Compound  Symmetry  Theory  Percent expansion of the a axis for 1% volume expansion  Linear strain along c (%) per 1% increase in volume
MnHf(SO$_4$)$_3$  R3c  r2SCAN+U  0.68  -0.36
D019 Fe3Ge  P63/mmc  r2SCAN  0.35  0.30
Ce2O2Te  I4/mmm  r2SCAN  0.27  0.46
SrCa(SO4)2  P-3m1  r2SCAN  0.28  0.45